Calculated properties

NbW₃Mo₄ (Pmmm) by r²SCAN → ΔE_hull 5 meV per atom, crystal binding energy relative to isolated atoms 6.66 eV/atom, density of states at the Fermi level 0.46 per eV per atom, γ_bare 8.64 mJ/(mol K²), ρ_calc 13.35 g/cm3, spin-orbit-corrected formation energy per atom -0.049 eV/atom
Ca₅PdGa₂ (I4/mcm) by r²SCAN → ΔE_hull 61 meV per atom, crystal binding energy relative to isolated atoms 2.96 eV/atom, density of states at the Fermi level 0.65 per eV per atom, γ_bare 12.24 mJ/(mol K²), ρ_calc 3.31 g/cm3
Nb₂Be₁₇ (R3̄m) by r²SCAN → ΔE_hull 0.0 meV per atom, crystal binding energy relative to isolated atoms 4.29 eV/atom, density of states at the Fermi level 0.20 per eV per atom, γ_bare 9.1 mJ/(mol K²), ρ_calc 3.35 g/cm3 [observed: density 3.28 g/cm³ (powder, pycnometry)]
LaMg₂In₃ (P6₃/mmc) by r²SCAN → ΔE_hull 58 meV per atom, crystal binding energy relative to isolated atoms 2.79 eV/atom, density of states at the Fermi level 0.49 per eV per atom, γ_bare 6.90 mJ/(mol K²), ρ_calc 5.70 g/cm3
Ta₂Rh₉Zn (P4/mmm) by r²SCAN → ΔE_hull 21 meV per atom, crystal binding energy relative to isolated atoms 6.01 eV/atom, density of states at the Fermi level 0.68 per eV per atom, γ_bare 19.2 mJ/(mol K²), ρ_calc 13.18 g/cm3, spin-orbit-corrected formation energy per atom -0.483 eV/atom
Nb4AuZnC2 (P-6m2) by r²SCAN → ΔE_hull 52 meV per atom, crystal binding energy relative to isolated atoms 6.18 eV/atom, density of states at the Fermi level 0.52 per eV per atom, γ_bare 9.84 mJ/(mol K²), ρ_calc 9.26 g/cm3, spin-orbit-corrected formation energy per atom -0.457 eV/atom
La3Ni4Al2 (C2/m) by r²SCAN → ΔE_hull 6 meV per atom, crystal binding energy relative to isolated atoms 4.63 eV/atom, density of states at the Fermi level 0.75 per eV per atom, γ_bare 15.84 mJ/(mol K²), ρ_calc 6.55 g/cm3
RbTl₂(CO₃)₂ (P1̄) by r2SCAN+rVV10 → ΔE_hull 60 meV per atom, crystal binding energy relative to isolated atoms 4.84 eV/atom, density of states at the Fermi level 0.15 per eV per atom, γ_bare 3.8 mJ/(mol K²), ρ_calc 5.77 g/cm3, spin-orbit-corrected formation energy per atom -1.359 eV/atom